cubic ZnMn2Se4 [Fd-3m] by DFT (r2SCAN) → shortest Zn–Se bond length 2.45 Å, shortest Mn–Se bond length 2.58 Å
ScIn2AlN4 [Pm] by DFT (LDA) → electron band mass 0.24 m0
rhombohedral CeAgTeS [R-3m] by r²SCAN+rVV10 → abs(C_Q) for S 1.32 MHz, max. NQR freq. (S) 0.662 MHz
monoclinic CuBeGaSe3 [Cm] by r²SCAN+rVV10 → first-step O2 uptake by mass 4.2 %
tetragonal TbFe4Al8 [I4/mmm] by DFT (r2SCAN) → calculated density 5.23 g cm⁻³, energy relative to the most stable decomposition products -27 meV/atom, density of states at the Fermi level 0.48 per eV per atom
monoclinic K5InBr6 [C2/m] by r²SCAN+rVV10 → volume per atom 35 Å³ per atom
tetragonal Pr2Zr2O5S2 [I4/mmm], pressurized to 7.5 GPa by DFT (r2SCAN) (remark: doubtful: the cell isn't fully relaxed) → highest spin magnetic moment among all atomic sites 1.860 μB
trigonal MnCo2 [P-3m1] by DFT (r2SCAN) → average QTAIM atomic volume of Mn 11.1 Å3, average QTAIM atomic volume of Co 12.2 Å3
orthorhombic ZrNb2Ru5B2 [Cmmm] by DFT (r2SCAN) → average QTAIM atomic volume of Zr 12.5 Å3, average QTAIM atomic volume of Nb 12.7 Å3, average QTAIM atomic volume of Ru 16.4 Å3, average QTAIM atomic volume of B 7.7 Å3
tetragonal Mg17Ni8Ga9O17 [P4/mmm] by DFT (r2SCAN) → formation enthalpy -2.1 eV atom⁻¹
monoclinic TlLa2NiO6 [P21/c] by r²SCAN+U → number of 4f electrons per lanthanum atom in filled states 0.2, La 4f-band center vs. VBM (occupied states) -2.17 eV, number of 3d electrons per nickel atom in filled states 8.0, Ni 3d-band center vs. VBM (occupied states) -3.60 eV, number of 2p electrons per oxygen atom in filled states 4.9, O 2p-band center vs. VBM (occupied states) -2.51 eV
rhombohedral ordered AlP0.125As0.625Sb0.25 [R3m] by DFT-PBEsol (remark: doubtful) → ε_s 12
cubic Co24Ni5 [I-43m] by DFT (r2SCAN) (remark: metallic, and in good metals electrons carry most of the heat) → B/G 3.48, longitudinal sound velocity v_L 5.70 km s⁻¹, transverse sound velocity 2.60 km s⁻¹, average sound velocity 2.93 km s⁻¹, θ_D 394 K, κ_L,min 1.2 W/(m K)
rhombohedral AgGeP [R3m] by SOGGA → VRH shear modulus G 25.89 GPa, E_VRH 68.87 GPa, elastic stiffness coefficient c11 110.4 GPa, elastic stiffness coefficient c12 24.13 GPa, elastic stiffness coefficient c13 29.28 GPa
BiNO2F6 [Cmmm], at 6 GPa by HSEsol → theoretical energy gap 5.1 eV
tetragonal Y5Cu4Au [P4/mmm] by DFT (r2SCAN) → R(450 nm) 32 %, R(550 nm) 37 %, R(633 nm) 51 %, R(650 nm) 56 %